DFT results

formula; symmetry; system; theory; result
monoclinic copper silver phosphide (CuAgP4); P2_1; temperature: 300; derived from AMSET without the carriers' screening of phonons (r2SCAN's bands fitted to HSE06's, with spin-orbit coupling), and from the phonons' Boltzmann equation (r2SCAN); dimensionless figure of merit at 600 K, optimized over hole concentration, with the phonon thermal conductivity scaled from 300 K 4.11
monoclinic Te4Sb3AsSe2; Cm; -; rVV10; formation energy -0.1 eV per atom
Mg4P6N12S; I-43m; -; r²SCAN; "phonon free energy at 50 K 106 meV/atom; phonon free energy at 100 K 105 meV/atom; phonon free energy at 200 K 101 meV/atom; phonon free energy at 298 K 92 meV/atom; phonon free energy at 600 K 35 meV/atom; phonon free energy at 1000 K -90 meV/atom"
Rh2VTe6; C2/m; -; r2SCAN+rVV10; "plasma frequency ω_p 1.58 eV; root mean square (RMS) electron velocity on the Fermi surface 2.50 ×10⁵ m/s; ρ·λ 55.5 ×10⁻¹⁶ Ω m²; lowest plasma frequency ω_p 1.43 eV; maximum plasma energy ħω_p 1.72 eV; best-axis ρλ 52.2 ×10⁻¹⁶ Ω m²"
hexagonal palladium bismuth antimonide (Pd2BiSb); P-6m2; -; r²SCAN; "Pd–Pd nearest-neighbor distance 2.78 Å; nearest-neighbour Pd–Sb distance 2.79 Å; nearest-neighbour Pd–Bi distance 2.83 Å"
monoclinic strontium copper fluoride (SrCu2F8); C2/m; -; r2SCAN and r2SCAN+rVV10; highest longitudinal-optic (LO) polar mode frequency 727 cm^-1
trigonal radium manganese tantalum oxide (Ra3MnTa2O9); P-3m1; -; r2SCAN+U; Mn-site μ_spin magnitude (incl. SOC) 4.30 Bohr magnetons
rock-salt YN; Fm-3m; +1.5% uniaxial strain along [001], other dimensions held; HSE06; "mean distance to the closest neighbouring atom 2.441 Å; minimum first-shell coordination distance d_min of N 2.441 Å; first-shell N bond distance (max.) 2.477 Å"